Computed values

[r2SCAN] Zr-Co-Ag compound ZrCo2Ag [P3]: volume of the unit cell (Z = 18) = 1066 Å³
[HSE06] BaSrScRuO6 [F-43m] (remark: not the ground state): volume of the unit cell = 519.8 Å³, number of atoms in the cell = 40
[PBEsol] indium selenide (In3Se) [Imm2] (remark: doubtful: it relaxed to a cell whose proportions differ from the given one's by over 8%): volume of the unit cell = 207.5 Å³, number of atoms in the cell = 8
[r2SCAN] cesium potassium iridium oxide (Cs2K2IrO6) [C2/m]: volume of the unit cell = 449.2 Å³, number of formula units Z = 2, volume per atom = 20.42 Å³
[PBEsol] SrAg2SiTe3Se [P1]: volume of the unit cell = 222.7 Å³, number of atoms in the cell = 8, volume per atom = 27.84 Å³
[PBE] cobalt boride (CoB) [Cmcm]: volume of the unit cell (Z = 4) = 62.40 Å³
[BEEF-vdW] technetium chloride (TcCl6) [P-31m]: volume of the unit cell = 193.0 Å³, number of atoms in the cell = 7
[GFN1-xTB (tight binding)] S3SeWZr [P3m1] (remark: doubtful: it relaxed to a cell whose proportions differ from the given one's by over 8%): volume of the unit cell (6 atoms) = 117.8 Å³, volume per atom = 19.64 Å³
[r2SCAN] AlGa6P6Sb [R3m]: volume of the unit cell (hexagonal axes, 42 atoms) = 898.9 Å³
[PBE+D3(BJ)] Mo3S5Se3W [P3m1]: volume of the unit cell = 218.0 Å³, number of formula units Z = 1, volume per atom = 18.17 Å³
[r2SCAN] hafnium nickel silicide (Hf2Ni3Si4) [Cmce]: volume of the unit cell = 477.4 Å³, number of formula units Z = 4
[PET-MAD-S 1.6 (machine-learned potential)] InGa2Bi3 [P3m1]: volume of the unit cell = 205.0 Å³, number of atoms in the cell = 6, volume per atom = 34.16 Å³
[PBEsol] cadmium lanthanum yttrium oxide (Cd2La3YO8) [Amm2]: volume of the unit cell (28 atoms) = 429.1 Å³
[AM05] Li-Sn compound Li2Sn5 [P4/mbm]: volume of the unit cell = 325.9 Å³, number of formula units Z = 2
[r2SCAN] IrAsS [Pmn21]: volume of the unit cell (6 atoms) = 101.6 Å³
[PBE+D3(BJ)] zinc tin nitride (ZnSnN2) [P-6m2]: volume of the unit cell = 59.07 Å³, number of atoms in the cell = 4